Simulation summary

Calculations on the (001) surface plane of Co₂Ni₃Cu intermetallic (P4/mmm, tetragonal) (Cu-terminated, with Ni beneath and, on the other side, Ni-terminated, with Co beneath) with r2SCAN yield a mean E_surf of 2.05 J m⁻² and an average isotropic surface stress (positive = tensile) of 1.7 N/m.
With r2SCAN, we obtain for K3(SeO4)F (I4/mcm) an average on-site harmonic force constant for potassium of 40 N/m, an average on-site harmonic force constant for selenium of 977 N/m, an average on-site harmonic force constant for oxygen of 252 N/m and an average on-site harmonic force constant for fluorine of 37 N/m.
Calculations on strontium zinc silicide (Sr₄ZnSi₃) (Pmm2, orthorhombic) with r2SCAN yield a formation energy of -0.45 eV per atom.
With HSE06, we obtain for Cr migration by the interstitial mechanism in TiO2 (P42/mnm) (rutile, charge +3, unpaired electrons: 3) (remark: By the program's test, r2SCAN's top is a crossing of two electronic states, and not a smooth saddle) an energy barrier for migration along [0 0 1] of 1.63 eV.
Calculations on O₉S₃Sr (P2₁, monoclinic) with r2SCAN yield a convex hull distance ΔE_hull of 21 meV atom⁻¹, a cohesive energy (E_coh) of 4.51 eV per atom and a theoretical density of 2.85 g/cc.
Calculations on CsLiRhF6 (P312) with r2SCAN yield a main component Vzz of the EFG tensor at Cs of -14.7 ×10²¹ V/m², an asymmetry parameter η of the Cs EFG tensor of 0.04, a magnitude of e²qQ/h at the Cs site of 1.22 MHz, a highest nuclear quadrupole resonance frequency of cesium of 0.261 MHz, a main component Vzz of the EFG tensor at Li of 0.058 ×10²¹ V/m² and an asymmetry parameter η of the Li EFG tensor of 0.44.
Calculations on barium ruthenium hydride (Ba₂RuH₆) (Fm3̄m, cubic) with r2SCAN yield an average on-site harmonic force constant for barium of 76 N/m, an average on-site harmonic force constant for ruthenium of 390 N/m and an average on-site harmonic force constant for hydrogen of 70 N/m.
Calculations on CrIr in contact with amorphous ZrO₂ with r2SCAN (remark: a learned potential made the glass) yield a work function of the metal surface exposed by separating the interface of 4.44 eV and a work of separation with slabs frozen at the interface geometry of 2.74 J m⁻².